{"compound": "TiCr4C5", "space_group": "R-3m", "method": "DFT (r2SCAN)", "cell volume V (hexagonal axes) [Å³]": 272.0, "number of formula units Z": 3}
{"compound": "MoRu3P2", "space_group": "Pmc21", "method": "DFT (r2SCAN)", "cell volume V (Z = 2) [Å³]": 159.4}
{"compound": "Ni4Ru5CoRh2", "space_group": "Cm", "method": "DFT (PBEsol)", "remark": "doubtful: it relaxed to a cell whose proportions differ from the given one's by over 8%", "volume of the conventional unit cell (24 atoms) [Å³]": 294.6, "volume per atom [Å³]": 12.27}
{"compound": "NaLaOSe", "space_group": "P4/nmm", "method": "MS1", "unit-cell volume (8 atoms) [Å³]": 170.8, "volume per atom [Å³]": 21.35}
{"compound": "Pd10In7", "space_group": "P-31m", "method": "DFT (r2SCAN)", "volume of the conventional unit cell (Z = 1) [Å³]": 300.0, "volume per atom [Å³]": 17.65}
{"compound": "PdZn5", "space_group": "P-62m", "method": "DFT (PBEsol)", "volume of the conventional unit cell [Å³]": 82.34, "number of atoms in the cell": 6, "volume per atom [Å³]": 13.72}
{"compound": "Bi2GeS4", "space_group": "R-3m", "method": "HSE06+D3", "cell volume V (hexagonal axes) [Å³]": 485.5, "number of atoms in the cell": 21}
{"compound": "PbBaI", "space_group": "R-3m", "method": "vdW-DF3-opt2", "unit cell volume (hexagonal axes, Z = 6) [Å³]": 803.9, "volume per atom [Å³]": 44.66}
{"compound": "Pt2Se", "space_group": "Cmcm", "method": "r2SCAN+rVV10", "unit cell volume [Å³]": 225.1, "number of formula units Z": 4, "volume per atom [Å³]": 18.76}
{"compound": "VZrTa10", "space_group": "C2/m", "method": "hybrid DFT (HSE06)", "unit cell volume [Å³]": 433.7, "number of formula units Z": 2, "volume per atom [Å³]": 18.07}
{"compound": "Y3Zn2", "space_group": "Cmmm", "method": "r2SCAN+SOC", "volume of the unit cell [Å³]": 257.0, "number of formula units Z": 2}
{"compound": "Al2Sr3Si2", "space_group": "Immm", "method": "DFT (r2SCAN)", "volume of the unit cell (Z = 2) [Å³]": 391.5}